| Compound | Space group | Functional | Thermal pressure coefficient along the a axis at 300 K [MPa/K] | b-axis thermal pressure coefficient at 300 K [MPa/K] | Thermal pressure slope ∂Pth/∂T along c at 300 K [MPa/K] |
|---|---|---|---|---|---|
| SmRhSn intermetallic | P-62m | DFT-r2SCAN | 4.0 | 4.0 | 3.3 |
| niobium sulfide (Nb3S4) | P63/m | DFT-r2SCAN | 2.1 | 2.1 | 2.7 |